First-principles data

## amorphous SnO2-ZnO-WO3 (27 mol% ZnO and 15 mol% WO3, balance SnO2)
DFT (r2SCAN) results
remark: a learned potential made the glass
static dielectric constant: 15.521

## TaIrSi (Pnma, #62)
DFT (r2SCAN) results
plasma frequency: 1.93 eV
rms Fermi velocity: 3.45 ×10⁵ m/s
resistivity times mean free path: 47.5 ×10⁻¹⁶ Ω m²
lowest plasma frequency: 1.63 eV
highest plasma frequency: 2.24 eV
resistivity times mean free path along best axis: 35.4 ×10⁻¹⁶ Ω m²

## CaPt2 (P6_3/mmc, #194)
DFT (r2SCAN) results
shear modulus: 53.0 GPa
Young's modulus: 142 GPa
Poisson ratio: 0.34
density: 12.7 g/cm³
hydrostatic bulk modulus: 145 GPa
universal anisotropy index: 0.70

## ZnBeSe2 (Pmc21)
DFT (r2SCAN) results
mean Bader charge (Zn): 0.83 e
mean Bader charge (Be): 1.64 e
mean Bader charge (Se): -1.23 e

## Mg14CuAl (P-6m2, #187), neutral magnesium monovacancy (next to 12 Mg), 48-atom cell, from the pure elements
hybrid DFT (HSE06) results
remark: doubtful: it includes the strain energy of another functional's geometry
defect formation energy: 0.7 eV

## AlGeTe3 (P-31m), at 300 K
r2SCAN+rVV10 results
lattice thermal conductivity within one 100 nm grain (a): 3.3 W/(m K)
lattice thermal conductivity within one 100 nm grain (b): 3.3 W/(m K)
lattice thermal conductivity within one 100 nm grain (c): 0.51 W/(m K)

## ordered Hf0.5Zr0.5O2 (I4_1/a, #88)
GW (G0W0@r2SCAN) results
calculated band gap: 6.4 eV

## Rb2CuPd2S4 (Fmmm, #69)
hybrid DFT (HSE06) results
calculated least direct gap: 1.55 eV

## ZrO2(110) [Pca2_1]/Ba3MgNb2O9(11-20) [P-3m1] interface
r2SCAN+rVV10 with HSE06 band edges results
valence offset (film less substrate): 0.179 eV
conduction offset (film less substrate): 1.42 eV

## Bi3In4S10 (P-1, #2), indium monovacancy, site 2i at 0.13 0.88 0.06
hybrid DFT (HSE06) results
remark: further charges may be stable
transition level above valence band (+3/+1): 0.44 eV
transition level below conduction band (+3/+1): 1.13 eV
transition level above valence band (+1/-1): 0.55 eV
transition level below conduction band (+1/-1): 1.03 eV

## Cu2MnSiS4 (Pmn2_1, #31)
DFT (r2SCAN) results
field gradient Vzz (Cu): -1.48 ×10²¹ V/m²
field gradient's asymmetry (Cu): 0.87
quadrupole coupling size (Cu): 7.86 MHz
highest NQR line (Cu): 4.40 MHz
field gradient Vzz (Mn): 1.92 ×10²¹ V/m²
field gradient's asymmetry (Mn): 0.13

## Pb2Ti3O8 (C2/m), interstitial Ti
r2SCAN+rVV10 with HSE06 band edges results
remark: further charges may be stable
emission width at 300 K (hole capture at charge +3): 0.54 eV